First-principles data

Within r²SCAN, LaAlP2O8 (#147) is found to have a square root of the c-axis mean-square displacement (MSD) of O at 298 K of 0.090 Å and a 298 K rms displacement ⟨u_⊥c²⟩^(1/2) of oxygen atoms of 0.089 Å.
Within rev-vdW-DF2, GeSnS3Te (#156) (-0.5% equibiaxial strain in (0001)) is found to have an atomic volume of 22.9 Å3/atom.
Within r²SCAN, AuAgPdMg (#216) is found to have an avg. Bader vol. (Mg) of 5.7 Å^3, an avg. Bader vol. (Pd) of 20.6 Å^3, an avg. Bader vol. (Ag) of 16.6 Å^3 and an avg. Bader vol. (Au) of 23.6 Å^3.
Within HSE, Er2SiO5 (P21/c) (remark: 4f levels left out) is found to have a calculated Eg of 6.52 eV.
Zn2Au8Mn (#12) was studied in r²SCAN, where its magnitude of e²qQ/h at the Zn site equals 5.84 MHz and its highest-frequency Zn NQR line equals 1.64 MHz.
Ga2MnSeS3 (#1) was studied in r²SCAN, where its stiffness matrix element C24 equals -3.4 GPa, its stiffness matrix element C25 equals -1.0 GPa, its stiffness matrix element C26 equals -0.2 GPa, its stiffness matrix element C34 equals -2.4 GPa, its stiffness matrix element C35 equals -2.8 GPa and its stiffness matrix element C36 equals 0.6 GPa.
The (010) surface of In2O3 (Pbca) (ending in O over O and O, from the bulk band edges) was studied in HSE, where its E_vac − E_VBM equals 7.98 eV. In the lab, In2O3 (Ia-3) shows a surface ionisation energy of 8.15 eV.
Within r2SCAN with spin–orbit coupling, free holes in NaLi3N4H8 (#82) (remark: The holes are so heavy that they may hop rather than move in bands, which the calculation assumes) is found to have a Seebeck coefficient S at T = 300 K and doping concentration 1e+18 cm⁻³ of 816 μV/K, a Seebeck coefficient S at T = 300 K and doping concentration 1e+19 cm⁻³ of 618 μV/K, a Seebeck coefficient S at T = 300 K and doping concentration 1e+20 cm⁻³ of 420 μV/K and a Seebeck coefficient S at T = 300 K and doping concentration 1e+21 cm⁻³ of 224 μV/K.
barium orthotellurate (Ba3TeO6) (#148) was studied in r²SCAN, where its atomic volume equals 18.7 Å3/atom.
Within r²SCAN, Mg in Cu is found to have a rate of change of γSF with solute content of -2.52 mJ/m² per at.%, a stacking fault energy of the pure metal of 51.1 mJ/m² and a solute misfit volume of 5.38 Å^3.
WBiO2 (#166) was studied in HSE, where its calculated Eg equals 0.00 eV.
Sr4H5F3 (#215) was studied in GGA-PBEsol, where its total (electronic + ionic) dielectric constant equals 8.3.
Within r2SCAN with spin–orbit coupling, holes in BaAgBiTe3 (P21/m) (remark: The undoped crystal's own electrons and holes change the coefficient by 10 μV/K or more up to 10¹⁸ per cm³ at 300 K, up to 10¹⁹ at 600 K and up to 10²⁰ at 900 K, and the second set's often at heavier doping and lower temperature too. Those values, of which some even have their sign reversed, hang on the gap, and on giving electrons and holes the same relaxation time. r2SCAN usually makes a gap too narrow. HSE06 gives these bands a gap of 0.54 eV) is found to have a Seebeck coefficient S at T = 600 K and doping concentration 1e+18 cm⁻³ of -139 μV/K, a Seebeck coefficient S at T = 600 K and doping concentration 1e+19 cm⁻³ of 105 μV/K and a Seebeck coefficient S at T = 600 K and doping concentration 1e+20 cm⁻³ of 219 μV/K.
C2H3AgN4 (#15) was studied in r2SCAN+rVV10, where its b-axis hole effective mass equals 1.6 m_e and its hole effective mass along [101] equals 2.7 m_e.
Within r²SCAN, Ir4GaAl3 (P4/mmm) is found to have a real dielectric function ε1(633 nm) of 2.2 and an imaginary part of the relative permittivity at 633 nm of 15.
TiPtGeSi (#99) was studied in HSE, where its density of states within about 0.2 eV of the Fermi energy equals 0.598 states/eV per atom and its ⟨vF⟩ equals 4.672 10⁵ m/s.